formula; symmetry; case; method; instantaneous local moment along one axis by DMFT on the frontier bands [μB]
MoAsO4; Cc; -; r2SCAN+DMFT on the frontier bands at 600 K; 0.97
MgMoO3; Cc; bands: r2scan, kelvin: 600; r2SCAN+DMFT on the frontier bands at 600 K; 1.98